First-principles data

When Al2 K1 Nb1 O6 (C2/m) is calculated with r2SCAN, the cell volume per atom is 11.7 Å³ per atom.
We ran r2SCAN+rVV10 on Au3 Sb4 Sr2 Zn1 (P-4m2) and found that its N(EF) with SOC is 0.21 per eV per atom.
We ran r2SCAN+U on Br8 Li2 Pu1 Sr1 (P-1) and found that its cell volume per atom is 33.6 Å³ per atom.
When a Mg_Al center in ordered CuIn0.5Al0.5S2 (I-42m) (in the growth environment that most promotes this defect) is calculated with r2SCAN with HSE06 band edges, the formation energy at the VBM for charge state 0 is 1.01 eV and the formation energy at the VBM for charge state -1 is 1.16 eV.
We ran SevenNet-0+D3(BJ) (machine-learned potential) on a two-dimensional (2D) nanosheet of Pt1 S10 Sn4 (C2/m) (2 monolayers) and found that its cleavage energy Ecl is 0.33 J/m².
We ran r2SCAN on Au1 Ga1 Sn1 (F-43m) and found that its 5d orbital population per Au atom (occupied states) is 9.5, its DOS-weighted average of E − EF over occupied Au 5d states is -5.66 eV, its 4s orbital population per Ga atom (occupied states) is 1.4, its DOS-weighted average of E − EF over occupied Ga 4s states is -5.95 eV, its 4p orbital population per Ga atom (occupied states) is 2.0 and its DOS-weighted average of E − EF over occupied Ga 4p states is -4.05 eV.
When Ag5 Si2 Te7 (C2) is calculated with r2SCAN+rVV10, the average atomic basin volume of silver from Bader analysis is 24.7 Å3, the average atomic basin volume of silicon from Bader analysis is 16.9 Å3 and the average atomic basin volume of tellurium from Bader analysis is 37.2 Å3.
We ran r2SCAN+rVV10 on C12H16Cl2CuN8 (C2/c) and found that its Vzz(Cu) is -8.00 ×10²¹ V/m², its η of the EFG at Cu is 0.05, its magnitude of the Cu quadrupole coupling constant is 42.6 MHz, its Cu NQR frequency ν_NQR (highest line) is 21.3 MHz, its Vzz(Cl) is -1.80 ×10²¹ V/m² and its η of the EFG at Cl is 0.33.